Calculated properties

compound & symmetry & theory & states at the Fermi level [per eV per atom] \\
\hline
ThSiS & No. 139 & r2SCAN meta-GGA & 0.16 \\